Ca5MoN5 [Pbcm]
functional: r2SCAN
44 component of the elastic stiffness tensor in Voigt notation: 45.1 GPa
55 component of the elastic stiffness tensor in Voigt notation: 52.6 GPa
66 component of the elastic stiffness tensor in Voigt notation: 49.9 GPa

SrTi$_{2}$Bi$_{2}$O [P4/mmm]
functional: r2SCAN
11 component of the elastic stiffness tensor in Voigt notation: 137 GPa
12 component of the elastic stiffness tensor in Voigt notation: 60.6 GPa
13 component of the elastic stiffness tensor in Voigt notation: 39.4 GPa
33 component of the elastic stiffness tensor in Voigt notation: 87.9 GPa
44 component of the elastic stiffness tensor in Voigt notation: 17.1 GPa
66 component of the elastic stiffness tensor in Voigt notation: 44.4 GPa

C$_{22}$H$_{16}$CoN$_{14}$S$_{2}$ [P-1]
functional: r2SCAN+rVV10
24 component of the elastic stiffness tensor in Voigt notation: -3.6 GPa
25 component of the elastic stiffness tensor in Voigt notation: -3.5 GPa
26 component of the elastic stiffness tensor in Voigt notation: 3.8 GPa
34 component of the elastic stiffness tensor in Voigt notation: -0.4 GPa
35 component of the elastic stiffness tensor in Voigt notation: -9.4 GPa
36 component of the elastic stiffness tensor in Voigt notation: -1.1 GPa

Sr$_{5}$Ga$_{5}$Sn [P-6m2]
functional: r2SCAN
11 component of the elastic stiffness tensor in Voigt notation: 68.1 GPa
12 component of the elastic stiffness tensor in Voigt notation: 25.6 GPa
13 component of the elastic stiffness tensor in Voigt notation: 22.8 GPa
33 component of the elastic stiffness tensor in Voigt notation: 77.6 GPa
44 component of the elastic stiffness tensor in Voigt notation: 25.0 GPa